Simulation summary

When orthorhombic BaNi5Sb3 (Cmcm, No. 63) is calculated with r2SCAN, the unit cell volume is 658.8 Å³ and the number of formula units Z is 4.